Calculated properties

| Compound | Space group | Theory | Remark | Formation enthalpy [eV atom⁻¹] |
|---|---|---|---|---|
| Ta2W2Cu | I4/mmm | r2SCAN | - | 0.1 |
| MoCo3Si5 | P3m1, #156 | HSE06 | doubtful: it includes the strain energy of another functional's geometry | -0.2 |
| BiMn2F9 | P-3m1 | optB88-vdW | doubtful: it includes the strain energy of another functional's geometry | -2.6 |
| MgP | P42/mnm, #136 | r2SCAN | - | -0.6 |
| LiGeS2 | P-1, #2 | r2SCAN | - | -0.8 |
| La2InFeO6 | R-3, #148 | MS-PBEl | not the ground state; doubtful: it includes the strain energy of another functional's geometry | -2.4 |
| BiCuCr2O8 | I-4m2, #119 | r2SCAN+U | - | -1.4 |
| Sr3GeO5 | P4/ncc, #130 | r2SCAN | - | -2.8 |